Crystal  Space group  Functional  Remark  E_f [eV per atom]
YSO  #1  PBEsol  -  -2.51
In3Lu5  #193  r2SCAN0  -  -0.51
MgSbSeSI  #12  PBEsol  -  -0.81
Bi12YO20  #197  r2SCAN  -  -1.41
AlInZr2  #123  r2SCAN  -  -0.47
TiTe3  #11  r2SCAN+rVV10  -  -0.58
Ca3Sr3As4P2  #189  r2SCAN  -  -1.27
K3V2MoO8  P-3m1  r2SCAN+U  -  -2.37
CoGa7Al24N32  Cm  r2SCAN  -  -1.34
ZnSrSi  #62  r2SCAN  -  -0.42
FeNi4Al3  Cmmm  PET-OMat-S (machine-learned potential)  not the ground state  -0.49
PdMoSe4  #14  r2SCAN  -  -0.32